Calculations on Ge₇Se₁₂F₄ [P4̄, No. 81] with r²SCAN+rVV10 yield an energy of formation of -0.78 eV/atom.